{"formula": "intermetallic Ca2ScAu4Ga3", "sg": "P-4m2", "xc": "r2SCAN meta-GGA", "interband ε2 at 3 eV": 6.9, "interband ε2 at 5 eV": 6.1}
{"formula": "intermetallic Zr2ZnGa2", "sg": "Fdd2", "xc": "r2SCAN meta-GGA", "CIELAB lightness": 74, "a* coordinate in CIELAB color space": 1, "CIELAB b*": 2, "C*": 3}
{"formula": "intermetallic Nb2Ni2Al", "sg": "Cmmm", "xc": "r2SCAN meta-GGA", "interband ε2 at 3 eV": 20, "interband ε2 at 5 eV": 10}
{"formula": "C11H13ClN2O2", "sg": "P21", "xc": "r2SCAN+rVV10", "average Bader charge of C [e]": 0.23, "average Bader charge of H [e]": 0.24, "average Bader charge of O [e]": -1.23, "average Bader charge of N [e]": -1.25, "average Bader charge of Cl [e]": -0.75}
{"formula": "chalcopyrite lithium gallium ditelluride", "case": "(102) surface", "xc": "r2SCAN+rVV10", "specific surface energy [J m⁻²]": 0.46}
{"formula": "calcium copper oxide CaCu6O8", "sg": "Fm-3m", "xc": "r2SCAN meta-GGA", "rms vibrational amplitude of calcium along a single axis at T = 0 K [Å]": 0.043, "rms vibrational amplitude of copper along a single axis at T = 0 K [Å]": 0.039, "rms vibrational amplitude of oxygen along a single axis at T = 0 K [Å]": 0.053}
{"formula": "Y2S3 (diyttrium trisulfide)", "sg": "Pnma", "xc": "HSE06 with spin–orbit coupling", "intrinsic electrical conductivity divided by the relaxation time at 900 K [×10¹⁸ per Ω m s]": 0.00062}
{"formula": "Na5GaPb2", "sg": "P21/m", "xc": "r2SCAN meta-GGA", "number of electrons in occupied 6p states per Pb atom": 3.5, "occupied Pb 6p band center relative to the valence band maximum [eV]": -1.34}